DFT results

At the r2SCAN meta-GGA level, Gd2O2Te (I4/mmm, tetragonal) shows a cell volume V (10 atoms) of 198.2 Å³ and a volume per atom of 19.82 Å³. According to r2SCAN meta-GGA, AlGa3Sb4 (Pmm2, orthorhombic) has a cell volume V of 232.0 Å³ and a number of formula units Z of 1. According to r2SCAN meta-GGA, GaTa(PO4)2(SO4) (Cc) has a cell volume V (Z = 4) of 920.0 Å³ and a volume per atom of 13.53 Å³. At the SevenNet-l3i5 (machine-learned potential) level, Mg2SrSb2 (P-3m1, trigonal) shows a cell volume V of 154.3 Å³, a number of formula units Z of 1 and a volume per atom of 30.87 Å³. At the DFT-LDA level, AlCuMg2Se4 (I-42m, tetragonal) shows a cell volume V (Z = 2) of 366.5 Å³ and a volume per atom of 22.91 Å³. At the r2SCAN meta-GGA level, SrAg2In2 (Pnma) shows a cell volume V (Z = 4) of 504.2 Å³ and a volume per atom of 25.21 Å³. According to r2SCAN+rVV10, LuOSH (C2/m, monoclinic) has a cell volume V of 232.6 Å³ and a number of formula units Z of 4. At the HSE06 hybrid DFT level, GaAl2B2As5 (R3m) shows a cell volume V (hexagonal axes) of 574.2 Å³ and a number of formula units Z of 3. According to SevenNet-l3i5 (machine-learned potential), epsilon-FeSi (P213, cubic) has a cell volume V of 88.12 Å³ and a number of atoms in the cell of 8. According to r2SCAN meta-GGA, Nb2TaVGe4Sb4 (I4mm) has a cell volume V (24 atoms) of 448.7 Å³. According to rVV10, In8WSSe6 (P3m1) has a cell volume V of 470.1 Å³ and a number of atoms in the cell of 16. At the rev-vdW-DF2 level, Hf2N2S (P63/mmc, hexagonal) shows a cell volume V (10 atoms) of 141.0 Å³. According to r2SCAN meta-GGA, Pd2TiSr (P4/mmm, tetragonal) has a cell volume V of 80.08 Å³ and a number of formula units Z of 1. According to DFT (PBE), PbBaCs8Br12 (R-3, rhombohedral) has a cell volume V (hexagonal axes, Z = 3) of 3082 Å³. According to r2SCAN meta-GGA, AlB2-type LuB2 (P6/mmm) has a cell volume V of 33.57 Å³ and a number of atoms in the cell of 3. At the HSE06 hybrid DFT level, SrS2 (C2/c, monoclinic) shows a cell volume V of 308.3 Å³ and a number of formula units Z of 4. At the PET-OMat-S (machine-learned potential) level, AlAs shows a cell volume V (Z = 4) of 188.5 Å³. At the DFT (PBEsol) level, Cu2CaSiS4 (I-42m, tetragonal) shows a cell volume V of 306.3 Å³ and a number of formula units Z of 2. According to rVV10, VZrSe4 (C2/m, monoclinic) has a cell volume V of 282.3 Å³ and a number of formula units Z of 2. At the r2SCAN meta-GGA level, Li2NaCs2Br5 (C2/m, monoclinic) shows a cell volume V of 649.3 Å³ and a number of formula units Z of 2. At the DFT (PBEsol) level, InAl2N3 (P3m1) shows a cell volume V of 72.27 Å³ and a number of formula units Z of 1. According to HSE06 hybrid DFT, Ir4YMg (F-43m, cubic) has a cell volume V (24 atoms) of 407.1 Å³. At the DFT (PBEsol) level, Au2Hg2Pt4Zr (Imm2, orthorhombic) shows a cell volume V (18 atoms) of 306.0 Å³ and a volume per atom of 17.00 Å³. According to r2SCAN meta-GGA, V2BC (Cmcm, orthorhombic) has a cell volume V of 145.4 Å³ and a number of atoms in the cell of 16.